Simulation summary

formula; symmetry; system; method; result
orthorhombic BiSbS2I2; Pmn21, #31; 2D form, layer number N = 1; rev-vdW-DF2; electron effective mass 0.28 m_e
trigonal InSnS3; P-31m, #162; -; DD-RSH-CAM; calculated minimum direct band gap 2.073 eV
cubic europium polonide; Fm-3m, #225; -; r²SCAN+rVV10; "volume magnetization μ_0M 1.10 T; electron spin polarisation at ε_F 100 %"
trigonal MgZn2O3; P-3m1, #164; electron carriers; r²SCAN + spin-orbit coupling; "Seebeck coefficient S at T = 300 K and doping concentration 1e+18 cm⁻³ -327 μV K⁻¹; Seebeck coefficient S at T = 300 K and doping concentration 1e+19 cm⁻³ -147 μV K⁻¹; Seebeck coefficient S at T = 300 K and doping concentration 1e+20 cm⁻³ -39 μV K⁻¹"